{"formula": "tetragonal CeCo4B4", "sg": "P42/nmc", "xc": "r2SCAN meta-GGA", "imaginary part of the dielectric constant due to interband transitions at 3 eV": 15, "imaginary part of the dielectric constant due to interband transitions at 5 eV": 8.5}
{"formula": "Ag2SnAsTe4", "sg": "P2/m", "xc": "r²SCAN+rVV10", "calculated bandgap [eV]": 0.00}
{"formula": "orthorhombic Sr3In2P4", "sg": "Pnnm", "case": "temperature: 600, bands: hse06, carriers: electrons, doping: 19", "xc": "AMSET without the carriers' screening of phonons (r²SCAN's bands fitted to HSE06's, with spin-orbit coupling)", "electron mobility at 600 K (AMSET) [cm²/Vs]": 55, "electron mobility μe at 600 K along the second-highest-mobility axis (AMSET) [cm²/Vs]": 45, "polar optical phonon (POP) fraction of intrinsic electron scattering at 600 K [%]": 98, "Fröhlich scattering rate for electrons in the pristine material at 600 K [per ps]": 113.4, "μn from AMSET at 600 K and 10¹⁹ electrons/cm³ [cm²/Vs]": 41, "σ (AMSET, ne = 10¹⁹ cm⁻³, T = 600 K) [S/cm]": 65}
{"formula": "hexagonal YAlCO", "sg": "P63mc", "xc": "r2SCAN meta-GGA", "upper limit of the phonon spectrum [cm^-1]": 797, "phonon band centre [cm^-1]": 379, "θD (from mean phonon frequency) [K]": 727, "largest phonon band gap [cm^-1]": 43, "zero-point energy (ZPE) [meV per atom]": 70.5, "gravimetric heat capacity at constant volume (298 K) [J/g·K]": 0.518}
{"formula": "AgCuS", "sg": "Cmcm", "case": "holes", "xc": "HSE06 + SOC", "thermoelectric power at 600 K and a carrier density of 1e+18 cm⁻³ [μV/K]": 549, "thermoelectric power at 600 K and a carrier density of 1e+19 cm⁻³ [μV/K]": 353, "thermoelectric power at 600 K and a carrier density of 1e+20 cm⁻³ [μV/K]": 176, "thermoelectric power at 600 K and a carrier density of 1e+21 cm⁻³ [μV/K]": 86}
{"formula": "SrPd4In2", "sg": "I4/mcm", "xc": "r2SCAN meta-GGA", "optical dielectric constant (real part, 633 nm)": -6.8, "imaginary part of the dielectric function at 633 nm": 14}
{"formula": "MgCd3S2Se2", "sg": "R3m", "xc": "HSE06 hybrid DFT", "formation energy from the elements [eV per atom]": -0.95}
{"formula": "B19 Mg0.5Cd0.5(001) surface", "case": "Mg termination above Cd", "xc": "r2SCAN meta-GGA", "surface formation energy [J/m2]": 0.63}
{"formula": "hexagonal Zr3W3Ge2Si", "sg": "P-62m", "xc": "MACE-MPA-0 (machine-learned potential)", "V/N [Å³/atom]": 17.2}
{"formula": "orthorhombic ordered Sr0.5Ca0.5Ga", "sg": "Amm2", "xc": "r2SCAN meta-GGA", "elastic tensor component C11 [GPa]": 92.6, "elastic tensor component C12 [GPa]": 18.0, "elastic tensor component C13 [GPa]": 18.8, "elastic tensor component C22 [GPa]": 49.5, "elastic tensor component C23 [GPa]": 29.5, "elastic tensor component C33 [GPa]": 47.5}
{"formula": "orthorhombic BaZnO2", "sg": "Cmcm", "case": "for T = 600 K", "xc": "r2SCAN meta-GGA", "cubic anharmonic force as a percentage of the harmonic force at classical thermal displacements": 30, "four-phonon percentage of the total scattering rate of heat-carrying phonons": 19, "wave-like tunneling share of κL in percent": 13}
{"formula": "tetragonal SrCu2O4(001) surface", "sg": "I41/a", "case": "a half layer of Cu termination above 2 O", "xc": "r2SCAN meta-GGA", "displacement of surface copper atoms away from the middle of the slab [Å]": -0.71}